With dielectric-dependent PBE0, we obtain for amorphous Mg0.8Hf0.2O1.2 on 4H-SiC (remark: a learned potential made the glass) a computed insulator gap of 5.937 eV. With dielectric-dependent PBE0, we obtain for amorphous Be2Y2O5 on monolayer WSe2 (remark: a learned potential made the glass; this method failed its lab check) a computed insulator gap of 6.578 eV. Calculations on a SiGe channel with a Hf0.6Al0.4O1.8 dielectric with dielectric-dependent PBE0 (remark: a learned potential made the glass; this method failed its lab check) yield a computed insulator gap of 6.583 eV. With dielectric-dependent PBE0, we obtain for a 4H-SiC channel with an InYO3 dielectric (remark: a learned potential made the glass) a computed insulator gap of 4.01 eV.